Q: What does vdW-DF-cx give for hexagonal chromium monosulfide (space group No. 194) (remark: not the ground state)?
A: The volume of the conventional unit cell (Z = 2) is 55.42 Å³.

Task: estimate the r²SCAN result for tetragonal Ti$_3$Be$_5$ (space group No. 123).
Answer: unit cell volume (8 atoms) 92.08 Å³

Task: estimate the r²SCAN result for L21 MnCo$_2$Ge.
Answer: unit cell volume (16 atoms) 183.8 Å³ and volume per atom 11.49 Å³

Task: estimate the r²SCAN result for trigonal Pt$_2$Al$_3$ (space group No. 164).
Answer: unit cell volume 79.50 Å³ and number of atoms in the cell 5

Q: What does r²SCAN+SOC give for BaAuSn (space group P63/mmc)?
A: The unit cell volume (Z = 2) is 191.5 Å³.

Task: estimate the GGA-PBE result for tetragonal GeSc$_2$Te$_4$ (space group No. 119).
Answer: unit-cell volume 408.9 Å³, number of atoms in the cell 14 and volume per atom 29.21 Å³

Q: What does r²SCAN+SOC give for tetragonal ZrTaAg (space group No. 129)?
A: The unit cell volume is 115.1 Å³ and the number of formula units Z is 2.

Q: What does r²SCAN+rVV10 give for Ta3Nb (space group Fm-3m)?
A: The unit cell volume (16 atoms) is 286.2 Å³.

Task: estimate the r²SCAN result for hexagonal KPd$_5$ (space group No. 191).
Answer: cell volume (Z = 1) 111.4 Å³ and volume per atom 18.57 Å³

Task: estimate the PET-MAD-S 1.6 (machine-learned potential) result for tetragonal CaCd$_2$ZnTe$_4$ (space group No. 82).
Answer: unit cell volume (Z = 2) 566.5 Å³

Q: What does r²SCAN give for Ta7Cr (space group C2/m)?
A: The cell volume is 276.7 Å³ and the number of atoms in the cell is 16.

Q: What does PBEsol+D3(BJ) give for rhombohedral MgIn$_4$As$_4$Se (space group No. 160)?
A: The unit cell volume (hexagonal axes) is 824.1 Å³, the number of formula units Z is 3 and the volume per atom is 27.47 Å³.

Task: estimate the r²SCAN result for hexagonal Mo$_2$Ni$_3$P (space group No. 194).
Answer: volume of the conventional unit cell (Z = 2) 141.8 Å³

Q: What does PET-MAD-S 1.6 (machine-learned potential) give for LuAuTe2 (space group R-3m)?
A: The cell volume (hexagonal axes, Z = 3) is 326.7 Å³.

Q: What does SevenNet-l3i5 (machine-learned potential) give for tetragonal InGaN$_2$ (space group No. 115)?
A: The cell volume V is 55.29 Å³ and the number of formula units Z is 1.

Q: What does SevenNet-l3i5 (machine-learned potential) give for rhombohedral scandium orthoaluminate (space group No. 155)?
A: The unit-cell volume (hexagonal axes, 30 atoms) is 310.1 Å³ and the volume per atom is 10.34 Å³.

Task: estimate the r²SCAN result for rhombohedral B$_3$P (space group No. 166).
Answer: unit-cell volume (hexagonal axes, 24 atoms) 297.4 Å³

Q: What does r²SCAN+rVV10 give for trigonal CaMg$_2$Sb$_2$ (space group No. 164)?
A: The cell volume (5 atoms) is 140.7 Å³.

Task: estimate the r²SCAN result for Rb6TiF12 (space group R-3).
Answer: unit cell volume (hexagonal axes) 1227 Å³, number of formula units Z 3 and volume per atom 21.53 Å³

Task: estimate the r²SCAN result for rhombohedral LuGaO (space group No. 148).
Answer: volume of the conventional unit cell (hexagonal axes) 3406 Å³, number of formula units Z 72 and volume per atom 15.77 Å³

Q: What does HSE give for CaSiS3 (space group Pm-3m)?
A: The conventional cell volume (5 atoms) is 95.90 Å³ and the volume per atom is 19.18 Å³.

Task: estimate the BLYP result for hcp metallic lithium.
Answer: unit-cell volume (2 atoms) 39.11 Å³

Q: What does WC give for VNi (space group Cmmm)?
A: The volume of the conventional unit cell is 93.57 Å³ and the number of formula units Z is 4.

Q: What does r²SCAN+rVV10 give for monoclinic C$_6$H$_{16}$Cl$_4$N$_4$Pt (space group No. 14)?
A: The unit-cell volume (62 atoms) is 663.4 Å³ and the volume per atom is 10.70 Å³.

Q: What does r²SCAN give for rhombohedral Ga$_4$Br$_7$ (space group No. 166)?
A: The unit cell volume (hexagonal axes, 66 atoms) is 2109 Å³.

Task: estimate the GGA-PBE result for orthorhombic AlCoPtNi (space group No. 47).
Answer: cell volume (4 atoms) 50.81 Å³

Task: estimate the GFN1-xTB (tight binding) result for monoclinic GeSi$_2$N$_4$ (space group No. 6).
Answer: cell volume V (14 atoms) 165.1 Å³

Task: estimate the PET-OMAD-S (machine-learned potential) result for cubic MgAuGa (space group No. 216).
Answer: cell volume 236.1 Å³ and number of atoms in the cell 12

Q: What does r²SCAN give for Y2Sc3Sn2 (space group C2/m)?
A: The cell volume V (14 atoms) is 375.6 Å³ and the volume per atom is 26.83 Å³.

Q: What does r²SCAN give for orthorhombic TaReO$_6$ (space group No. 67)?
A: The volume of the conventional unit cell (Z = 4) is 669.4 Å³.

Task: estimate the r²SCAN result for orthorhombic YMnNi (space group No. 63).
Answer: cell volume (Z = 8) 413.5 Å³

Q: What does r²SCAN give for Zr3Mo2Ga3B (space group P63/mcm)?
A: The conventional cell volume is 293.4 Å³ and the number of formula units Z is 2.